DFT results

Li2GeSi (space group P4/mmm) by PBEsol with the coupling to phonons -> electronic heat capacity coefficient γ_el 4.16 mJ/(mol K²)
PaRh6As4 (space group P-6m2) by PBEsol with the coupling to phonons -> electronic heat capacity coefficient γ_el 27.70 mJ/(mol K²)
D019 Ti3Al by PBEsol with the coupling to phonons -> electronic heat capacity coefficient γ_el 5.46 mJ/(mol K²)
AuTe2Br (space group Cmcm) by PBEsol with the coupling to phonons -> electronic heat capacity coefficient γ_el 0.84 mJ/(mol K²)
Zr6ReTe2 (space group P-62m) by PBEsol with the coupling to phonons -> electronic heat capacity coefficient γ_el 39.70 mJ/(mol K²)
PdBiPo (space group P2_13) by PBEsol with the coupling to phonons -> electronic heat capacity coefficient γ_el 4.44 mJ/(mol K²)
B2 YAg by PBEsol with the coupling to phonons -> electronic heat capacity coefficient γ_el 3.57 mJ/(mol K²)
LiMg6Ga (space group Amm2) by PBEsol with the coupling to phonons -> electronic heat capacity coefficient γ_el 8.92 mJ/(mol K²)